DFT results

PrGaTe2 (Cmcm) (temperature: 300) was studied in r²SCAN+rVV10, where its four-phonon contribution to the total scattering rate of heat-carrying phonons at 300 K (BTE, r2SCAN) equals 9.8 % and its Λ_50 at 300 K (phonon BTE, r2SCAN) equals 25.8 nm.